1. C15 YIr2: r2SCAN+rVV10 cohesive energy E_coh 7.36 eV/atom